First-principles data

- In5AlP5Sb (space group P3m1): DFT (r2SCAN) volume of the unit cell 314.7 Å³, number of formula units Z 1
- ZnIn2S4 (space group C2): DFT-PBEsol volume of the unit cell 326.5 Å³, number of formula units Z 2
- Rb2VO3 (space group Cmcm): r2SCAN+rVV10 volume of the unit cell (Z = 4) 400.8 Å³
- Sr2SiO4 (space group P21/m): hybrid DFT (HSE06) volume of the unit cell 209.1 Å³, number of atoms in the cell 14